Computed values

scandium tantalate (I41/a)
functional: MACE-MPA-0 (machine-learned potential)
remark: without LO-TO splitting
highest optical phonon frequency at Γ: 780 cm-1

Mn2Al9 (Cmcm)
functional: DFT-r2SCAN
E_f: -0.1 eV per atom

Al3O3N (R-3m), free carriers (electrons)
functional: HSE06 with spin–orbit coupling
maximum PF/τ at 300 K: 2.5 ×10¹⁰ W/(m K² s)
maximum PF/τ at 600 K: 7.1 ×10¹⁰ W/(m K² s)
maximum PF/τ at 900 K: 13 ×10¹⁰ W/(m K² s)

HgRh2S4 (Fd-3m)
functional: DFT-HSE06
calculated minimum direct band gap: 1.82 eV
calculated band gap in the presence of spin-orbit coupling: 1.70 eV
calculated Eg^dir (with SOC): 1.77 eV

ordered CaHf0.5Zr0.5O3 (P21/c), Ca antisite on the Zr site
functional: r²SCAN with HSE06 band edges
remark: further charges may be stable
ZPL energy for electron capture by the -1 charge state: 4.49 eV
structural relaxation energy after a defect of charge -1 captures an electron: 1.28 eV
⟨ħω⟩ (e⁻ capture, initial q = -1): 51 meV
lower-bound estimate of the Huang–Rhys parameter S for electron trapping in charge state -1: 25.0
classical electron capture barrier ΔEb (initial charge -1): 2.02 eV
photoluminescence peak energy for radiative recombination of a conduction-band electron with the defect in charge state -1: 3.22 eV

ordered Sn2.5Si1.5Pb (R3m)
functional: DFT-PBEsol
density of states within about 0.2 eV of the Fermi energy: 0.339 states/eV per atom

K17Fe5O16 (Cm)
functional: r²SCAN+U
energy above the convex hull: 0.0 meV atom⁻¹
mass density: 2.84 g/cm3

Nb2V (I4/mmm)
functional: DFT-r2SCAN
E_f: 0.0 eV per atom